Calculated properties

| Compound | Symmetry | System | Theory | d_max from Zr to its first coordination shell [Å] | Average lateral strain [%] |
|---|---|---|---|---|---|
| ZrTa2SnSe8 | P2/m | uniaxial strain ε = -2% along [010] | r²SCAN+rVV10 | 2.691 | 0.419 |